monoclinic CsRb$_{2}$I$_{6}$Br [C2/m, no. 12]
functional: r2SCAN+rVV10
unit-cell volume (20 atoms): 886.0 Å³

HfSnTe4 [No. 164]
functional: optB88-vdW
conventional cell volume: 200.4 Å³
number of formula units Z: 1

monoclinic LaTaO$_{4}$
functional: r2SCAN meta-GGA
unit-cell volume: 327.8 Å³
number of atoms in the cell: 24
volume per atom: 13.66 Å³

monoclinic KAsH$_{2}$ [P2$_{1}$/m, no. 11]
functional: r2SCAN+rVV10
unit-cell volume: 164.8 Å³
number of atoms in the cell: 8